DFT results

At the r²SCAN+rVV10 level, Bi2Mg2Sr (C2/m) shows an electric field gradient (EFG) Vzz at strontium nuclei of 4.53 ×10²¹ V/m², an asymmetry parameter of the electric field gradient at Sr of 0.72, an unsigned quadrupole coupling constant (QCC) of Sr of 33.4 MHz, a max. NQR freq. (Sr) of 5.33 MHz, an electric field gradient (EFG) Vzz at magnesium nuclei of -0.38 ×10²¹ V/m² and an asymmetry parameter of the electric field gradient at Mg of 0.23.